Computed values

r2SCAN with HSE06's shift run on a-Hf0.87Si0.13O1.195N0.537 (remark: a learned potential made the glass) finished: calculated optical gap E_opt from Tauc extrapolation = 3.76 eV, n (λ = 633 nm) = 2.278
r2SCAN with HSE06's shift run on a-(HfO2)0.837(Ta2O5)0.11(Nb2O5)0.052 (remark: a learned potential made the glass) finished: calculated optical gap E_opt from Tauc extrapolation = 4.788 eV, n (λ = 633 nm) = 2.122
r2SCAN with HSE06's shift run on a-Ge39Te40Se21 (remark: a learned potential made the glass; this method failed a lab check: Tauc gap, between like materials) finished: calculated optical gap E_opt from Tauc extrapolation = 0.482 eV
r2SCAN with HSE06's shift run on a-(Al2O3)0.496(SiO2)0.425(B2O3)0.079 (remark: a learned potential made the glass) finished: calculated optical gap E_opt from Tauc extrapolation = 6.231 eV, n (λ = 633 nm) = 1.606
r2SCAN with HSE06's shift run on a-(ZrO2)0.69(SiO2)0.31 (remark: a learned potential made the glass) finished: calculated optical gap E_opt from Tauc extrapolation = 5.287 eV, n (λ = 633 nm) = 1.984
r2SCAN with HSE06's shift run on a-(B2O3)0.552(Al2O3)0.172(MgO)0.276 (remark: a learned potential made the glass) finished: calculated optical gap E_opt from Tauc extrapolation = 7.079 eV, n (λ = 633 nm) = 1.525
r2SCAN with HSE06's shift run on a-(ZrO2)0.738(Nb2O5)0.19(SiO2)0.071 (remark: a learned potential made the glass) finished: calculated optical gap E_opt from Tauc extrapolation = 4.42 eV, n (λ = 633 nm) = 2.181